First-principles data

r2SCAN gives Al2AmCmO6 (Imm2, orthorhombic) an effective valence band density of states (300 K) of 9.3e+19 per cm³, an E(VB) − E(VB−1) in the spin channel of the valence-band maximum of 0.05 eV and an energy spacing ΔE between the α- and β-spin valence-band tops of 1.12 eV.